## AgBa2N in Cmcm
r2SCAN+rVV10 results
solar energy absorption of an opaque layer: 59 %
fraction of daylight transmitted by a 10-nm-thick film: 28 %
energy width ΔE of the hyperbolic window: 0.00 eV
mean interband ε″ (800–2500 nm): 7.4

## Co6MoNb in P-6m2
r2SCAN meta-GGA results
mean interband ε″ (800–2500 nm): 46

## Al3Ga4P4As3 in Imm2
r2SCAN meta-GGA results
formation energy per atom: -0.6 eV/atom

## InTe in C2/m
r2SCAN+rVV10 results
first-neighbor distance r(In–In): 2.83 Å
minimum In–Te interatomic distance: 2.89 Å